## ZrTi2Ga4 (space group I4/mmm)
r²SCAN results
unit-cell volume: 231.6 Å³
number of atoms in the cell: 14
volume per atom: 16.54 Å³

## Cu2FeWSb2 (space group P4mm, No. 99)
PBEsol results
cell volume V: 95.21 Å³
number of formula units Z: 1
volume per atom: 15.87 Å³

## LiKSeO4 (space group F-43m, No. 216)
r²SCAN results
cell volume: 517.3 Å³
number of atoms in the cell: 28
volume per atom: 18.48 Å³

## Mg2RbCsAs2 (space group P4mm, No. 99)
PBEsol results
conventional cell volume: 175.3 Å³
number of formula units Z: 1
volume per atom: 29.22 Å³